- ScMo2B4 (space group Immm): DFT (r2SCAN) density 6.65 g/cm³, cohesive energy 6.43 eV/atom, states at Fermi level 0.21 per eV per atom
- InHf2NbO8 (space group P1): DFT (r2SCAN) density 8.33 g/cm³, energy above competing phases 43 meV/atom, cohesive energy 6.80 eV/atom
- GdPtSi (space group I41md): DFT (r2SCAN) density 10.32 g/cm³, cohesive energy 6.02 eV/atom, states at Fermi level 0.54 per eV per atom
- BaNi2Sn (space group P63/mmc): DFT (r2SCAN) density 6.66 g/cm³, energy above competing phases 125 meV/atom, cohesive energy 3.95 eV/atom, states at Fermi level 0.76 per eV per atom
- TlMoF6 (space group C2/m): r2SCAN+U density 5.18 g/cm³, energy above competing phases 5 meV/atom
- PbTe (space group R-3m): r2SCAN+rVV10 density 8.07 g/cm³, energy above competing phases 17 meV/atom, cohesive energy 3.25 eV/atom; vs experiment: PbTe (Fm-3m): cohesive energy = 465 kJ/mol (heats of formation); PbTe (NaCl-type, Fm-3m): density = 8.219 g/cm³
- GeOF2 (space group C2/c): rev-vdW-DF2 density 4.85 g/cm³
- YbRh2B2C (space group I4/mmm): DFT (r2SCAN) density 9.37 g/cm³, energy above competing phases 66 meV/atom, cohesive energy 6.06 eV/atom, states at Fermi level 0.80 per eV per atom
- HoZn3 (space group Cmcm), no spin: DFT (r2SCAN) density 8.35 g/cm³, states at Fermi level 0.394 per eV per atom
- ScCu4Be (space group R3m): DFT (r2SCAN) density 6.84 g/cm³, cohesive energy 4.11 eV/atom, states at Fermi level 0.40 per eV per atom
- V2Ni7Rh (space group Pm): DFT (PBE) density 8.85 g/cm³, energy above competing phases 49 meV/atom, cohesive energy 5.15 eV/atom, states at Fermi level 1.60 per eV per atom
- LiNi2As2 (space group I4/mmm): DFT (r2SCAN) density 6.01 g/cm³, energy above competing phases 69 meV/atom, cohesive energy 3.72 eV/atom, states at Fermi level 0.53 per eV per atom
- MoS2 (space group Cm): DFT (PBE) density 4.12 g/cm³, energy above competing phases 109 meV/atom, cohesive energy 4.93 eV/atom; vs experiment: MoS2 (P63/mmc): cohesive energy = 5.13 eV per atom (heats of formation); MoS2 (hexagonal, P63/mmc): density = 5060 kg/m³ (298 K)
- mercuric bromoiodide (space group Cmc21): r2SCAN+rVV10 density 6.32 g/cm³, energy above competing phases 6 meV/atom, cohesive energy 1.66 eV/atom
- NiAs-type titanium(II) telluride: DFT (r2SCAN) density 6.82 g/cm³, energy above competing phases 132 meV/atom, cohesive energy 4.16 eV/atom, states at Fermi level 0.75 per eV per atom
- calcium subnitride (space group P63/mmc): r2SCAN+rVV10 density 2.17 g/cm³, cohesive energy 3.99 eV/atom, states at Fermi level 0.259 per eV per atom
- disodium trisilicate (space group Cmc21): DFT (r2SCAN) density 2.43 g/cm³, energy above competing phases 6 meV/atom, cohesive energy 5.80 eV/atom
- ordered Sn0.75Ge0.25 (space group P-4m2): DFT (PBE) density 5.339 g/cm³, mean distance to the nearest neighbour 2.759 Å, lattice constant a 4.547 Å, lattice constant c 6.449 Å, mean distance from Ge to its 4 nearest neighbours 2.729 Å, mean distance from Sn to its 4 nearest neighbours 2.808 Å
- K5Sc3Mo2S10 (space group C2/m): DFT (r2SCAN) density 3.14 g/cm³, energy above competing phases 40 meV/atom, cohesive energy 4.48 eV/atom
- Li3Rh2 (space group Pnma): r2SCAN+rVV10 density 4.56 g/cm³, cohesive energy 3.30 eV/atom, states at Fermi level 0.62 per eV per atom
- 1T-iron dichloride (space group P-3m1): r2SCAN+rVV10 density 3.33 g/cm³, energy above competing phases -125 meV/atom, cohesive energy 3.66 eV/atom; vs experiment: FeCl2 (R-3m): cohesive energy = 234 kcal/mol (298 K); FeCl2 (lawrencite, R-3m): density = 3.16 g/cm³ (specific gravity)
- MgInGaTe4 (space group I-4): r2SCAN+rVV10 density 5.13 g/cm³, cohesive energy 3.08 eV/atom
- LiTaIr2 (space group Fm-3m): DFT (r2SCAN) density 16.62 g/cm³, energy above competing phases -134 meV/atom, cohesive energy 6.62 eV/atom, states at Fermi level 0.05 per eV per atom
- diboron trioxide (space group C2): DFT (r2SCAN) density 1.11 g/cm³, cohesive energy 6.68 eV/atom; vs experiment: B2O3 (amorphous): density = 1.8 g/cm³ (ambient conditions); B2O3 (phase not stated): cohesive energy = 3145.7 kJ/mol (298.15 K, enthalpy of atomisation at 298 K)